ScYSe3 (space group C2/m, #12) was studied in r²SCAN+rVV10, where its elastic constant C46 equals 5.5 GPa.
Pd6Ni2V (space group C2/m, #12) was studied in r²SCAN, where its V local moment equals -1.35 μB and its Ni local moment equals 0.84 μB.